Computed values

DFT-r2SCAN gives Ba4Ag2O (space group P2_1/m) a formation energy relative to the convex hull of 39 meV/atom, an E_coh of 3.30 eV/atom, a density of states at the Fermi level of 0.50 per eV per atom, a band value of the electronic specific heat coefficient of 8.19 mJ/(mol K²) and a density ρ of 4.66 g cm⁻³.

DFT-r2SCAN gives CaMg2Pd4Sn (space group R-3m) a formation energy relative to the convex hull of 94 meV/atom, an E_coh of 3.80 eV/atom, a density of states at the Fermi level of 0.32 per eV per atom, a band value of the electronic specific heat coefficient of 6.16 mJ/(mol K²), a density ρ of 7.45 g cm⁻³ and a formation enthalpy with spin-orbit coupling of -0.647 eV/atom.

DFT-r2SCAN predicts that Ba2Au6InAl (space group C2/m) has a formation energy relative to the convex hull of 74 meV/atom, an E_coh of 3.66 eV/atom, a density of states at the Fermi level of 0.36 per eV per atom, a band value of the electronic specific heat coefficient of 8.5 mJ/(mol K²), a density ρ of 10.22 g cm⁻³ and a formation enthalpy with spin-orbit coupling of -0.597 eV/atom.

DFT-r2SCAN predicts that Tl3CaCu2F9 (space group P-3m1) has a formation energy relative to the convex hull of 47 meV/atom, an E_coh of 3.93 eV/atom, a density of states at the Fermi level of 0.10 per eV per atom, a band value of the electronic specific heat coefficient of 3.5 mJ/(mol K²), a density ρ of 7.11 g cm⁻³ and a formation enthalpy with spin-orbit coupling of -2.290 eV/atom.

DFT-r2SCAN gives NiRh5Zn2B2 (space group P4/mbm) a formation energy relative to the convex hull of 62 meV/atom, an E_coh of 5.04 eV/atom, a density of states at the Fermi level of 0.36 per eV per atom, a band value of the electronic specific heat coefficient of 8.6 mJ/(mol K²) and a density ρ of 9.96 g cm⁻³.

DFT-r2SCAN gives NbPt12Ga3 (space group P4/mmm) a formation energy relative to the convex hull of 2 meV/atom, an E_coh of 5.74 eV/atom, a density of states at the Fermi level of 0.48 per eV per atom, a band value of the electronic specific heat coefficient of 18.2 mJ/(mol K²), a density ρ of 18.12 g cm⁻³ and a formation enthalpy with spin-orbit coupling of -0.520 eV/atom.

DFT-r2SCAN predicts that Ca2RhAg (space group P4/mmm) has a formation energy relative to the convex hull of 24 meV/atom, an E_coh of 3.45 eV/atom, a density of states at the Fermi level of 0.26 per eV per atom, a band value of the electronic specific heat coefficient of 2.48 mJ/(mol K²) and a density ρ of 5.45 g cm⁻³.

DFT-r2SCAN predicts that UCo6Ge6 (space group P6/mmm) has a formation energy relative to the convex hull of 122 meV/atom, an E_coh of 4.49 eV/atom, a density of states at the Fermi level of 0.42 per eV per atom, a band value of the electronic specific heat coefficient of 12.7 mJ/(mol K²), a density ρ of 9.82 g cm⁻³ and a formation enthalpy with spin-orbit coupling of -0.103 eV/atom.

r2SCAN+rVV10 predicts that silicon telluride (Si2Te3) (space group P-31m) has a formation energy relative to the convex hull of 97 meV/atom, an E_coh of 3.43 eV/atom, a density of states at the Fermi level of 0.41 per eV per atom, a band value of the electronic specific heat coefficient of 4.80 mJ/(mol K²), a density ρ of 5.15 g cm⁻³ and a formation enthalpy with spin-orbit coupling of 0.006 eV/atom. When Si2Te3 (P-31c) is measured, the formation enthalpy is -18.6 kcal/mol (298 K). When Si2Te3 (hexagonal, P-31c) is measured, the density is 4.5 g/cm³.

DFT-r2SCAN gives Ca6Rh2Au (space group Immm) a formation energy relative to the convex hull of 45 meV/atom, an E_coh of 3.40 eV/atom, a density of states at the Fermi level of 0.49 per eV per atom, a band value of the electronic specific heat coefficient of 10.44 mJ/(mol K²), a density ρ of 4.37 g cm⁻³ and a formation enthalpy with spin-orbit coupling of -0.418 eV/atom.

DFT-r2SCAN predicts that YPt2CuGa (space group I-4m2) has a formation energy relative to the convex hull of 78 meV/atom, an E_coh of 5.29 eV/atom, a density of states at the Fermi level of 0.40 per eV per atom, a band value of the electronic specific heat coefficient of 4.75 mJ/(mol K²), a density ρ of 11.45 g cm⁻³ and a formation enthalpy with spin-orbit coupling of -0.820 eV/atom.

DFT-r2SCAN gives Ca2NiO4 (space group I4/mmm) a formation energy relative to the convex hull of 65 meV/atom, an E_coh of 5.12 eV/atom, a density of states at the Fermi level of 0.45 per eV per atom, a band value of the electronic specific heat coefficient of 7.42 mJ/(mol K²) and a density ρ of 4.27 g cm⁻³.